crystal, symmetry, functional, result, measured
FePd5, R32, r2SCAN meta-GGA, ΔE_hull 39 meV atom⁻¹; cohesive energy E_c 4.29 eV per atom; density of states at the Fermi energy 0.62 per eV per atom; bare electronic specific heat coefficient γ 8.76 mJ/(mol K²); D_calc 11.14 g cm⁻³, -
ThPt3Si, I4mm, r2SCAN meta-GGA, ΔE_hull 0.0 meV atom⁻¹; cohesive energy E_c 6.72 eV per atom; density of states at the Fermi energy 0.36 per eV per atom; bare electronic specific heat coefficient γ 4.20 mJ/(mol K²); D_calc 15.29 g cm⁻³; energy of formation including the spin-orbit interaction -1.177 eV per atom, -
Pd8SSn2, Immm, r2SCAN meta-GGA, ΔE_hull 59 meV atom⁻¹; cohesive energy E_c 4.24 eV per atom; density of states at the Fermi energy 0.31 per eV per atom; bare electronic specific heat coefficient γ 8.0 mJ/(mol K²); D_calc 10.53 g cm⁻³; energy of formation including the spin-orbit interaction -0.391 eV per atom, -
V5MoSi2, P-4m2, r2SCAN meta-GGA, ΔE_hull 2 meV atom⁻¹; cohesive energy E_c 5.30 eV per atom; density of states at the Fermi energy 1.11 per eV per atom; bare electronic specific heat coefficient γ 20.96 mJ/(mol K²); D_calc 6.46 g cm⁻³, -
Ca5P12Rh19, P-62m, r2SCAN meta-GGA, ΔE_hull 0.0 meV atom⁻¹; cohesive energy E_c 5.32 eV per atom; density of states at the Fermi energy 0.59 per eV per atom; bare electronic specific heat coefficient γ 50.4 mJ/(mol K²); D_calc 7.83 g cm⁻³, -
Cu2Pt5Rh, Pbam, r2SCAN meta-GGA, ΔE_hull 17 meV atom⁻¹; cohesive energy E_c 5.32 eV per atom; density of states at the Fermi energy 0.69 per eV per atom; bare electronic specific heat coefficient γ 13.12 mJ/(mol K²); D_calc 17.58 g cm⁻³; energy of formation including the spin-orbit interaction -0.102 eV per atom, -
Fe9LaTi2, R-3m, r2SCAN meta-GGA, ΔE_hull 70 meV atom⁻¹; cohesive energy E_c 4.65 eV per atom; density of states at the Fermi energy 0.56 per eV per atom; bare electronic specific heat coefficient γ 15.8 mJ/(mol K²); D_calc 7.11 g cm⁻³, -
MgFe3C, R-3m, r2SCAN meta-GGA, ΔE_hull 127 meV atom⁻¹; cohesive energy E_c 4.54 eV per atom; density of states at the Fermi energy 0.32 per eV per atom; bare electronic specific heat coefficient γ 3.75 mJ/(mol K²); D_calc 5.70 g cm⁻³, -
Co12Sc2Si7, P-6, r2SCAN meta-GGA, ΔE_hull 14 meV atom⁻¹; cohesive energy E_c 5.11 eV per atom; density of states at the Fermi energy 0.57 per eV per atom; bare electronic specific heat coefficient γ 28.1 mJ/(mol K²); D_calc 6.62 g cm⁻³, -
AgMnTe2, Ibam, r2SCAN+rVV10, ΔE_hull 75 meV atom⁻¹; cohesive energy E_c 3.16 eV per atom; density of states at the Fermi energy 0.30 per eV per atom; bare electronic specific heat coefficient γ 2.80 mJ/(mol K²); D_calc 6.32 g cm⁻³; energy of formation including the spin-orbit interaction -0.248 eV per atom, -
AlMoV4, P4/mmm, r2SCAN meta-GGA, ΔE_hull 54 meV atom⁻¹; cohesive energy E_c 4.83 eV per atom; density of states at the Fermi energy 0.50 per eV per atom; bare electronic specific heat coefficient γ 7.08 mJ/(mol K²); D_calc 6.34 g cm⁻³, -
ScCo2Al, P4/mmm, r2SCAN meta-GGA, ΔE_hull 56 meV atom⁻¹; cohesive energy E_c 4.63 eV per atom; density of states at the Fermi energy 0.43 per eV per atom; bare electronic specific heat coefficient γ 4.04 mJ/(mol K²); D_calc 5.93 g cm⁻³, -
CuGaZr, P6_3/mmc, r2SCAN meta-GGA, ΔE_hull 25 meV atom⁻¹; cohesive energy E_c 4.63 eV per atom; density of states at the Fermi energy 0.74 per eV per atom; bare electronic specific heat coefficient γ 5.25 mJ/(mol K²); D_calc 7.54 g cm⁻³, -
AlAu6Ge2, C2/m, r2SCAN meta-GGA, ΔE_hull 115 meV atom⁻¹; cohesive energy E_c 3.55 eV per atom; density of states at the Fermi energy 0.33 per eV per atom; bare electronic specific heat coefficient γ 6.93 mJ/(mol K²); D_calc 13.73 g cm⁻³; energy of formation including the spin-orbit interaction -0.009 eV per atom, -
Al2CoY, Cmmm, r2SCAN meta-GGA, ΔE_hull 69 meV atom⁻¹; cohesive energy E_c 4.45 eV per atom; density of states at the Fermi energy 0.39 per eV per atom; bare electronic specific heat coefficient γ 3.68 mJ/(mol K²); D_calc 4.55 g cm⁻³, -
La2Ni5Ir5, Pmmm, r2SCAN meta-GGA, ΔE_hull 1 meV atom⁻¹; cohesive energy E_c 5.99 eV per atom; density of states at the Fermi energy 0.80 per eV per atom; bare electronic specific heat coefficient γ 22.8 mJ/(mol K²); D_calc 13.42 g cm⁻³; energy of formation including the spin-orbit interaction -0.436 eV per atom, -
Ag3Cu2Pd2, Cmmm, r2SCAN meta-GGA, ΔE_hull 52 meV atom⁻¹; cohesive energy E_c 3.55 eV per atom; density of states at the Fermi energy 0.30 per eV per atom; bare electronic specific heat coefficient γ 4.90 mJ/(mol K²); D_calc 10.5 g cm⁻³, -
Sr3Ca12Y, P4/mmm, r2SCAN meta-GGA, ΔE_hull 40 meV atom⁻¹; cohesive energy E_c 2.12 eV per atom; density of states at the Fermi energy 1.04 per eV per atom; bare electronic specific heat coefficient γ 39.4 mJ/(mol K²); D_calc 1.93 g cm⁻³, -
Cu2Pd3Ti4, C2/m, r2SCAN meta-GGA, ΔE_hull 88 meV atom⁻¹; cohesive energy E_c 4.68 eV per atom; density of states at the Fermi energy 0.65 per eV per atom; bare electronic specific heat coefficient γ 13.77 mJ/(mol K²); D_calc 7.95 g cm⁻³, -
ordered Zr0.75Ti0.25Mn2, P3m1, r2SCAN meta-GGA, ΔE_hull 2 meV atom⁻¹; cohesive energy E_c 4.12 eV per atom; density of states at the Fermi energy 0.52 per eV per atom; bare electronic specific heat coefficient γ 3.69 mJ/(mol K²); D_calc 6.56 g cm⁻³, -
In3Rh2Zr3, P-62m, r2SCAN meta-GGA, ΔE_hull 0.0 meV atom⁻¹; cohesive energy E_c 5.09 eV per atom; density of states at the Fermi energy 0.37 per eV per atom; bare electronic specific heat coefficient γ 6.88 mJ/(mol K²); D_calc 8.54 g cm⁻³, -
C2Nb4SSn, P-6m2, r2SCAN meta-GGA, ΔE_hull 0.0 meV atom⁻¹; cohesive energy E_c 6.62 eV per atom; density of states at the Fermi energy 0.38 per eV per atom; bare electronic specific heat coefficient γ 7.12 mJ/(mol K²); D_calc 7.62 g cm⁻³; energy of formation including the spin-orbit interaction -0.722 eV per atom, -
InSn2V2, Cmce, r2SCAN meta-GGA, ΔE_hull 66 meV atom⁻¹; cohesive energy E_c 3.70 eV per atom; density of states at the Fermi energy 0.41 per eV per atom; bare electronic specific heat coefficient γ 4.85 mJ/(mol K²); D_calc 7.58 g cm⁻³; energy of formation including the spin-orbit interaction -0.045 eV per atom, -
LaRhSn, Pnma, r2SCAN meta-GGA, ΔE_hull 0.0 meV atom⁻¹; cohesive energy E_c 5.14 eV per atom; density of states at the Fermi energy 0.29 per eV per atom; bare electronic specific heat coefficient γ 2.04 mJ/(mol K²); D_calc 8.58 g cm⁻³; energy of formation including the spin-orbit interaction -0.931 eV per atom, "LaRhSn (ZrNiAl type, P-62m): Sommerfeld coefficient = 8.79 mJ/(mol K²) (single crystal, fit over 2-15 K, specific heat)"
ordered CaIn0.5Ga3.5, P-4m2, r2SCAN meta-GGA, ΔE_hull 22 meV atom⁻¹; cohesive energy E_c 3.04 eV per atom; density of states at the Fermi energy 0.20 per eV per atom; bare electronic specific heat coefficient γ 2.30 mJ/(mol K²); D_calc 5.44 g cm⁻³, -
Sc4MgHf2, R-3m, r2SCAN meta-GGA, ΔE_hull 43 meV atom⁻¹; cohesive energy E_c 4.33 eV per atom; density of states at the Fermi energy 0.72 per eV per atom; bare electronic specific heat coefficient γ 11.90 mJ/(mol K²); D_calc 5.59 g cm⁻³; energy of formation including the spin-orbit interaction 0.028 eV per atom, -
Ni9SnTa2, P4/mmm, r2SCAN meta-GGA, ΔE_hull 43 meV atom⁻¹; cohesive energy E_c 5.32 eV per atom; density of states at the Fermi energy 0.44 per eV per atom; bare electronic specific heat coefficient γ 12.6 mJ/(mol K²); D_calc 11.4 g cm⁻³; energy of formation including the spin-orbit interaction -0.237 eV per atom, -
RaCdGe, P63/mmc, r2SCAN meta-GGA, ΔE_hull 0.0 meV atom⁻¹; cohesive energy E_c 2.62 eV per atom; density of states at the Fermi energy 0.10 per eV per atom; bare electronic specific heat coefficient γ 0.69 mJ/(mol K²); D_calc 6.97 g cm⁻³; energy of formation including the spin-orbit interaction -0.487 eV per atom, -
Ag4Zn2Zr3, Cccm, r2SCAN meta-GGA, ΔE_hull 24 meV atom⁻¹; cohesive energy E_c 3.65 eV per atom; density of states at the Fermi energy 0.33 per eV per atom; bare electronic specific heat coefficient γ 7.02 mJ/(mol K²); D_calc 8.62 g cm⁻³, -
Hg3Tl, Pm-3m, r2SCAN meta-GGA, ΔE_hull 0.0 meV atom⁻¹; cohesive energy E_c 0.90 eV per atom; density of states at the Fermi energy 0.29 per eV per atom; bare electronic specific heat coefficient γ 2.72 mJ/(mol K²); D_calc 12.26 g cm⁻³; energy of formation including the spin-orbit interaction 0.001 eV per atom, -
Mo2Zn9Ga3, P-3m1, r2SCAN meta-GGA, ΔE_hull 0.0 meV atom⁻¹; cohesive energy E_c 2.48 eV per atom; density of states at the Fermi energy 0.24 per eV per atom; bare electronic specific heat coefficient γ 8.0 mJ/(mol K²); D_calc 7.43 g cm⁻³, -
CdF8Rb5, I-4, r2SCAN meta-GGA, ΔE_hull 69 meV atom⁻¹; cohesive energy E_c 3.42 eV per atom; density of states at the Fermi energy 0.74 per eV per atom; bare electronic specific heat coefficient γ 24.2 mJ/(mol K²); D_calc 4.51 g cm⁻³, -